Simulation summary

r2SCAN run on magnesium dicarbide (P4₂/mnm), +0.8% biaxial strain in the (110) plane finished: strain component in the direction normal to (110) = -0.223 %
HSE06 run on ordered W₀.₇₅Mo₀.₂₅O₃ (I4mm), +2% biaxial strain in the (110) plane finished: strain component in the direction normal to (110) = -1.454 %